Calculations on PtPd2Fe in P4/mmm with r²SCAN yield an energy above hull of 77 meV/atom, a cohesive energy of 4.77 eV/atom, a states at Fermi level of 0.67 per eV per atom, an unenhanced Sommerfeld coefficient of 6.28 mJ/(mol K²), a density of 13.35 g/cm³ and a formation energy with spin-orbit coupling of -0.131 eV/atom.
Calculations on MgY4La in P4/mmm with r²SCAN yield an energy above hull of 24 meV/atom, a cohesive energy of 3.71 eV/atom, a states at Fermi level of 0.93 per eV per atom, an unenhanced Sommerfeld coefficient of 13.14 mJ/(mol K²) and a density of 4.43 g/cm³.